{"compound": "In2RhRu", "space_group": "No. 225", "method": "DFT-r2SCAN", "interband ε2 (3 eV)": 13, "interband ε2 (5 eV)": 5.1}
{"compound": "Ta2RhZn", "space_group": "P4/mmm", "method": "DFT-r2SCAN", "volume [Å³/atom]": 15.8}
{"compound": "As2CsInZn", "space_group": "No. 12", "method": "r²SCAN+rVV10", "hole mass (along b) [m_e]": 0.22, "hole mass (at 2° from a) [m_e]": 2.6, "hole mass (at 2° from the normal to the ab plane) [m_e]": 8.5}
{"compound": "Ti4W5", "space_group": "P-3m1", "method": "PET-OMat-S (machine-learned potential)", "lowest optical phonon at the zone centre (negative if imaginary) [cm⁻¹]": 68.09}
{"compound": "PtCuZn", "space_group": "P3m1", "method": "DFT-r2SCAN", "resistivity times mean free path along worst axis [×10⁻¹⁶ Ω m²]": 14.5}
{"compound": "Si7Sr5", "space_group": "No. 189", "method": "r²SCAN+rVV10", "density [g/cm³]": 3.48, "energy above competing phases [meV/atom]": 18, "cohesive energy [eV/atom]": 4.11, "states at Fermi level [per eV per atom]": 0.23}
{"compound": "In6La5Mg", "space_group": "No. 71", "method": "DFT-r2SCAN", "remark": "metallic, and in good metals electrons carry most of the heat", "bulk over shear modulus": 2.54, "longitudinal sound speed [km/s]": 3.35, "transverse sound speed [km/s]": 1.70, "mean sound speed [km/s]": 1.91, "Debye temperature [K]": 184, "minimum lattice thermal conductivity [W/(m K)]": 0.39}
{"compound": "Co5MoTi6", "space_group": "No. 71", "method": "DFT-r2SCAN", "states at the Fermi level [per eV per atom]": 0.50}